{"compound": "cubic IrSbTe", "space_group": "No. 198", "method": "DFT (r2SCAN)", "⟨ε_static⟩": 23.3, "average polar phonon energy [meV]": 24, "⟨ħω_ph⟩ [meV]": 19}
{"compound": "tetragonal SnGaAlMgAs4", "space_group": "No. 82", "method": "SevenNet-l3i5+D3(BJ) (machine-learned potential)", "incompressibility [GPa]": 59}